compound, symmetry, system, theory, remark, result, expt.
InAuSb₂, "P4/mmm, tetragonal", -, DFT (LDA), doubtful: it includes the strain energy of another functional's geometry, enthalpy of formation 0.14 eV per atom, -
ZrNi₂Ge₂, "I4/mmm, tetragonal", -, DFT-HSE06, -, enthalpy of formation -0.64 eV per atom, -
InGaP₂ (112) [zincblende (110)]/MgAl₂O₄ (110), -, -, r2SCAN+rVV10, -, work of separation 1.19 J/m2; shortest distance across the interface 1.93 Å; interface dipole (ID) 1.07 eV, -
UPbK₂Te₄, "P2/m, monoclinic", -, r2SCAN+rVV10, -, separation of the two highest valence bands in the VBM spin channel 0.27 eV, -
defect chalcopyrite Ga₂ZnTe₄, "I4̄, tetragonal", V_Te, r2SCAN+rVV10 with HSE06 band edges, -, "PL FWHM (300 K, electron capture, initial charge +2) 0.43 eV", -
monoclinic HfO₂, "P2₁/c, monoclinic", (Ba_Hf–In_Hf) defect complex, PBE0, -, complex binding energy for (Ba_Hf–In_Hf)′′′ from Ba_Hf′′ + In_Hf′ (positive means attraction) -0.11 eV, -
Ti2Ni2GaSb, I-42d, self-trapped hole, DFT-r2SCAN, no self-trapped carrier was found, self-trapping energy 0.00 eV, -
Mo₁₀Nb₆Ba₁₃O₄₈, "C2, monoclinic", -, DFT-PBEsol, -, enthalpy of formation -2.66 eV per atom, -
NbO₂I, "Pnma, orthorhombic", conduction electrons, r2SCAN+SOC, "The undoped crystal's own electrons and holes change the coefficient by 10 μV/K or more up to 10¹⁸ per cm³ at 900 K, and the second set's often at heavier doping and lower temperature too. Those values hang on the gap, and on giving electrons and holes the same relaxation time. r2SCAN usually makes a gap too narrow. HSE06 gives these bands a gap of 1.67 eV", Seebeck coefficient α for a doping density of 1e+18/cm³ at 600 K -633 μV/K; Seebeck coefficient α for a doping density of 1e+19/cm³ at 600 K -436 μV/K; Seebeck coefficient α for a doping density of 1e+20/cm³ at 600 K -252 μV/K; Seebeck coefficient α for a doping density of 1e+21/cm³ at 600 K -131 μV/K, -
MoMn2B4, Immm, -, DFT-r2SCAN, -, log-log slope of magnetic moment versus volume 1.83; bulk modulus of elasticity 259 GPa, -
HgAg₂SiTe₃Se, "Cm, monoclinic", -, r2SCAN+SOC, "The undoped crystal's own electrons and holes change the coefficient by 10 μV/K or more up to 10¹⁸ per cm³ at 600 K and up to 10¹⁹ at 900 K, and the second set's often at heavier doping and lower temperature too. Those values, of which some even have their sign reversed, hang on the gap, and on giving electrons and holes the same relaxation time. r2SCAN usually makes a gap too narrow. HSE06 gives these bands a gap of 0.83 eV", intrinsic thermopower along the third most conductive direction at 300 K -610 μV/K; intrinsic thermopower along the third most conductive direction at 600 K -264 μV/K; intrinsic thermopower along the third most conductive direction at 900 K -70 μV/K, -
TlCsBr₂, "R3̄m, rhombohedral", -, r2SCAN+rVV10, -, enthalpy of formation -1.46 eV per atom, -
film of Cd (0001) on ruthenium diboride-structured OsB₂ (210), -, -, r2SCAN+rVV10, -, work of separation 1.75 J/m2; work of adhesion Wad (at most 2γ_metal) 0.92 J/m2; contact angle (CA) 0 degrees; interfacial separation 1.63 Å, -
CaCrF5, C2/c, at 300 K, r2SCAN+U, -, Λ_median of heat-carrying phonons 3.7 nm; median speed of heat-carrying phonons 3.2 km s⁻¹; median lifetime of heat-carrying phonons 1.4 ps, -
TaSe2Br2, P-1, -, r2SCAN+rVV10, -, average volume per atom 26.0 Å^3/atom, -
Sr₂CsAtO₆, "R3, rhombohedral", -, r2SCAN shifted to the HSE06 gap, -, direct absorption edge (α = 1 μm⁻¹) 3.16 eV; theoretical offset of the absorption onset above the band gap 0.32 eV; direct absorption edge (α = 10 μm⁻¹) 3.33 eV; α_dir(589 nm) 0.00 per μm; ideal solar cell efficiency for a 0.5 μm thick absorber with direct absorption only 2.9 %, -
Bi₃Pd₁₂Ca, "P4/mmm, tetragonal", -, DFT-r2SCAN, -, average volume per atom 17.2 Å^3/atom, -
HgAg₂SiSe₂Te₂, "Pm, monoclinic", -, PET-MAD-S 1.6 (machine-learned potential), -, enthalpy of formation -0.22 eV per atom, -
SiO₂, "C2, monoclinic", -, r2SCAN+D3(BJ)-ATM, -, average high-frequency dielectric constant 2.132; n∞ (orientational average) 1.460, "SiO2 (phase not stated): electronic permittivity 2.3 (square of refractive index); SiO2 (quartz, P3121): refractive index 1.553 (at 589.3 nm, 293 K)"
wolframite-type MoMgO₄, -, Nb_Mo, r2SCAN with HSE06 band edges, -, zero-phonon line (ZPL) for electron capture at q = 0 2.79 eV, -
Zr₂HfN₃, "P3̄m1, trigonal", -, "the Boltzmann equation for a metal (r2SCAN, scaled by Ziman's formula, with PBEsol's spin-orbit correction)", -, ρph(77 K) from Ziman's resistivity formula 1.88 μΩ·cm, -
PuCuBaTe₃, "Cmcm, orthorhombic", -, r2SCAN+rVV10, -, electron effective mass 5.60 mₑ, -
ordered Hg₀.₅Zn₀.₅Te, "Pmn2₁, orthorhombic", -, DFT-HSE06, -, theoretical smallest direct gap 0.92 eV; theoretical E_gap with SO coupling 0.69 eV; theoretical SOC-corrected minimum direct gap 0.69 eV, -
AlGa₂Mg, "P4/mmm, tetragonal", -, DFT-r2SCAN, -, Fermi-level density of states 0.34 per eV per atom, -